Calculated properties

Ac2AgOsO8 (P-1)
functional: DFT (r2SCAN)
osmium 5d occupation number per atom: 4.7
EF-referenced center of mass of the occupied Os 5d partial DOS: -6.47 eV
oxygen 2p occupation number per atom: 4.7
EF-referenced center of mass of the occupied O 2p partial DOS: -3.21 eV

Ti6CuP2 (P-62m)
functional: DFT (r2SCAN)
titanium 3d occupation number per atom: 3.0
EF-referenced center of mass of the occupied Ti 3d partial DOS: -1.51 eV
copper 3d occupation number per atom: 9.5
EF-referenced center of mass of the occupied Cu 3d partial DOS: -4.13 eV
phosphorus 3p occupation number per atom: 3.9
EF-referenced center of mass of the occupied P 3p partial DOS: -4.13 eV

CuCoCrO4 (P4122)
functional: r2SCAN+U
shear modulus G: 79.9 GPa
Young's modulus: 211 GPa
Poisson's coefficient ν: 0.32
crystal density: 5.86 g/cm³
B: 185 GPa
universal anisotropy index (5G_V/GR + KV/KR − 6): 0.44

cubic CdSe (110)/Cu2SiSe3 (010) interface
functional: r2SCAN+rVV10 with HSE06 band edges
valence band offset (CdSe relative to Cu2SiSe3): -0.95 eV
conduction band offset (CdSe relative to Cu2SiSe3): -0.98 eV

Cu3VTe3Se (R3m)
functional: hybrid DFT (HSE06)
computed smallest direct gap: 1.47 eV
computed energy gap including spin-orbit interaction: 1.04 eV
computed min. direct gap (incl. SOC): 1.47 eV

TiNbN2 (P4/mmm)
functional: DFT (r2SCAN)
C11: 525 GPa
C12: 267 GPa
C13: 138 GPa
C33: 669 GPa
C44: 131 GPa
C66: 257 GPa

CaSbS2I (C2/m)
functional: r2SCAN+rVV10
mean atomic volume: 28.3 Å³/atom

CH6Br3HgP (P1)
functional: r2SCAN+rVV10
energy above the ground-state hull: 4 meV per atom
cohesive energy (E_coh): 2.86 eV/atom
crystal density: 3.87 g/cm³
ΔHf (incl. SOC): -0.325 eV/atom

Y4NiAl (F-43m)
functional: DFT (r2SCAN)
mean atomic volume: 25.2 Å³/atom

FeTi3Sn2(PO4)6 (P1)
functional: r2SCAN+U shifted to the HSE06 gap
n(0): 1.91
electronic dielectric constant: 3.64
n(589 nm): 1.95
long-wavelength birefringence: 0.045
birefringence at 589 nm: 0.018
absorption threshold for vertical transitions at α = 1 μm⁻¹: 1.65 eV

BaSbTe2F (P4/nmm)
functional: r2SCAN+rVV10
basal-plane hole effective mass: 0.057 m_0
hole eff. mass (c direction): 7.6 m_0

HfAuCu4 (F-43m)
functional: r2SCAN-L
mean atomic volume: 13.9 Å³/atom

Cs2Mn3Br8 (C2/m)
functional: hybrid DFT (HSE06)
computed smallest direct gap: 4.42 eV

Sn2Te5 (C2/m), p-type carriers
functional: HSE06 with spin–orbit coupling
Seebeck coefficient α for a doping density of 1e+18/cm³ at 300 K: 298 μV/K
Seebeck coefficient α for a doping density of 1e+19/cm³ at 300 K: 124 μV/K
Seebeck coefficient α for a doping density of 1e+20/cm³ at 300 K: 32 μV/K

BiAlxLu1−xO3 (x = 0.75)/AgNbO3 interface, pseudomorphic on BiAl0.75Lu0.25O3(001)
functional: a dielectric-dependent hybrid with spin–orbit coupling
remark: this method failed a lab check: barrier for electrons
conduction band offset (AgNbO3 relative to BiAl0.75Lu0.25O3): -0.939 eV

Nb14PtGa (Cmmm)
functional: DFT (r2SCAN)
C44: 61.1 GPa
C55: 35.4 GPa
C66: 41.6 GPa